YIr2Al9 (I41/amd) by r2SCAN (remark: metallic, and in good metals electrons carry most of the heat) => bulk-to-shear modulus ratio 2.39, longitudinal wave speed cL 5.71 km/s, shear wave velocity 2.96 km/s, vm 3.31 km/s, characteristic Debye temperature Θ 389 K, glass limit of κ_lat 1.0 W/(m·K)